Computed values

compound	space group	method	result
MnFe5N2	C2	r2SCAN	cell volume V (16 atoms) 173.3 Å³; volume per atom 10.83 Å³
hexagonal BFe4Gd	No. 191	r2SCAN	cell volume V 158.9 Å³; number of atoms in the cell 12